Computed values

Compound & Symmetry & Functional & Result \\
\hline
Se8SiTa4 & F-43m, cubic & r2SCAN & unit cell volume (52 atoms) 1124 Å³ \\
bcc Fe & - & r2SCAN & cell volume V 23.55 Å³; number of atoms in the cell 2 \\
Al2O4Zn & R-3, rhombohedral & r²SCAN0 & cell volume V (hexagonal axes, Z = 18) 1503 Å³ \\
PuCmFe4 & P-3m1 & r2SCAN & volume of the unit cell (12 atoms) 200.2 Å³; volume per atom 16.68 Å³ \\
C28H24O4 & P-1, triclinic & r²SCAN+rVV10 & cell volume (56 atoms) 524.7 Å³ \\
Al5As6In & P31m, trigonal & HSE06 & volume of the conventional unit cell (Z = 1) 284.9 Å³; volume per atom 23.74 Å³ \\
Ti3Si3N8 & Pm & MACE-MPA-0+D3(BJ) (machine-learned potential) & unit cell volume (14 atoms) 164.2 Å³ \\
As2LaLi3 & P63mc, hexagonal & r²SCANh & unit-cell volume 246.5 Å³; number of atoms in the cell 12; volume per atom 20.54 Å³ \\